First-principles data

We ran DFT (PBE) on rhombohedral InTiO<sub>3</sub> [R3c] and found that its unit cell volume (hexagonal axes) is 354.3 Å³, its number of atoms in the cell is 30 and its volume per atom is 11.81 Å³.
We ran DFT (PBEsol) on monoclinic Pt<sub>3</sub>GeSi<sub>2</sub> [Cm] (remark: doubtful: it relaxed to a cell whose proportions differ from the given one's by over 8%) and found that its unit cell volume is 193.5 Å³ and its number of atoms in the cell is 12.
We ran GFN1-xTB (tight binding) on trigonal Si<sub>4</sub>C<sub>3</sub>Ge [P3m1] and found that its volume of the unit cell (Z = 1) is 114.5 Å³.
When hexagonal LaF<sub>3</sub> [P6<sub>3</sub>/m] is calculated with DFT (PBEsol), the conventional cell volume (Z = 2) is 129.2 Å³.